{"compound": "LiFeO2", "space_group": "P4/mbm", "experimental value": "LiFeO2 (cubic, Fm-3m): density = 4.368 g/cm³ (single crystal)", "method": "r2SCAN+U", "density [g/cm³]": 3.50, "energy above competing phases [meV/atom]": 132}
{"compound": "VGeSi", "space_group": "P4/nmm", "method": "r2SCAN", "lowest optical phonon at the zone centre (negative if imaginary) [cm⁻¹]": 156.9}
{"compound": "TlZr2O5F", "space_group": "Cm", "method": "r2SCANh", "theoretical band gap [eV]": 3.05}
{"compound": "BaSr3", "space_group": "Fm-3m", "method": "PET-OMAD-S (machine-learned potential)", "bulk modulus [GPa]": 10}
{"compound": "Li5BiO5", "space_group": "P-1", "method": "HSE06", "theoretical band gap [eV]": 3.26}
{"compound": "KGeBrF2", "space_group": "P21", "method": "r2SCAN+rVV10", "density [g/cm³]": 3.14, "energy above competing phases [meV/atom]": 98, "cohesive energy [eV/atom]": 3.77}
{"compound": "AlB2-type YB2", "space_group": "P6/mmm", "system": "+2% [11-20] uniaxial strain, lateral dimensions fixed", "method": "r2SCAN", "lowest optical phonon at the zone centre (negative if imaginary) [cm⁻¹]": 346.1, "electron-phonon coupling constant λ": 0.426, "electrons' mean free path at 300 K [nm]": 9.135}
{"compound": "NiFe2TaO6", "space_group": "P1", "method": "r2SCAN", "largest atomic moment [μB]": 3.63, "magnetisation [T]": 0.77, "lead of parallel spins over the best other order [meV per magnetic atom]": -59.5}